Calculations on Sr5Si4 in No. 12 with GGA-PBEsol yield a unit cell volume of 511.4 Å³, a number of formula units Z of 2 and a volume per atom of 28.41 Å³. Calculations on VNi14Si in No. 47 with r²SCAN yield a unit cell volume of 170.6 Å³, a number of atoms in the cell of 16 and a volume per atom of 10.66 Å³. With r²SCAN, we obtain for NbV2Mo in No. 51 a unit cell volume (Z = 2) of 120.2 Å³. Calculations on InGaSb2 in No. 156 with PET-OMAD-S (machine-learned potential) yield a unit cell volume of 126.2 Å³ and a number of atoms in the cell of 4. Calculations on Zr2MoGe2 in P4/mbm with r²SCAN yield a unit cell volume (Z = 2) of 178.6 Å³. Calculations on CClN in No. 107 with HSE06+D3 yield a unit cell volume (6 atoms) of 148.1 Å³. Calculations on Ca(ClO2)2 in C2 with r²SCAN yield a unit cell volume (14 atoms) of 240.2 Å³. With GGA-PBEsol, we obtain for Co5PtNi4 in No. 156 a unit cell volume of 110.6 Å³, a number of formula units Z of 1 and a volume per atom of 11.06 Å³. With r²SCAN, we obtain for ErScNb2Ru4 in No. 123 a unit cell volume (Z = 1) of 131.6 Å³. With GGA-PBEsol, we obtain for Sc4GaN5 in No. 71 a unit cell volume (20 atoms) of 216.8 Å³. Calculations on InMnCl3 in No. 160 with GGA-PBEsol (remark: not the ground state) yield a unit cell volume (hexagonal axes, 15 atoms) of 367.7 Å³. Calculations on Co2PtPd in No. 123 with r²SCAN yield a unit cell volume of 53.37 Å³ and a number of formula units Z of 1. With r2SCAN+rVV10, we obtain for In2GaAs3 in No. 139 a unit cell volume (12 atoms) of 257.2 Å³. With MACE-MPA-0+D3(BJ) (machine-learned potential), we obtain for Sc2GaAl3N6 in Cm a unit cell volume of 281.4 Å³ and a number of formula units Z of 2. Calculations on Ta3WCo2 in Fmm2 with optB86b-vdW yield a unit cell volume of 358.1 Å³ and a number of atoms in the cell of 24. With r2SCAN+U, we obtain for InMoO3 in No. 2 a unit cell volume (Z = 4) of 268.8 Å³. With r²SCAN, we obtain for ilmenite-type MgSnO3 in R-3 a unit cell volume (hexagonal axes, 30 atoms) of 338.6 Å³. With r²SCAN, we obtain for La7Ni17 in No. 5 a unit cell volume of 1524 Å³, a number of atoms in the cell of 96 and a volume per atom of 15.87 Å³. With rev-vdW-DF2, we obtain for Ge4SiC3 in No. 25 a unit cell volume of 140.5 Å³ and a number of formula units Z of 1. With DFT-LDA, we obtain for In2Ga4P2Sb3As in No. 1 a unit cell volume (12 atoms) of 308.3 Å³ and a volume per atom of 25.69 Å³. Calculations on Au3VS3Se in No. 160 with GGA-PBEsol yield a unit cell volume (hexagonal axes, Z = 3) of 587.5 Å³ and a volume per atom of 24.48 Å³. With rSCAN, we obtain for Al4SbAs3 in No. 215 a unit cell volume (8 atoms) of 195.5 Å³. With PET-OMat-S (machine-learned potential), we obtain for AgNi2Ga in P4/mmm a unit cell volume (Z = 1) of 52.93 Å³. Calculations on WCr2B3 in Amm2 with PET-OMat-S (machine-learned potential) yield a unit cell volume (24 atoms) of 219.9 Å³ and a volume per atom of 9.161 Å³.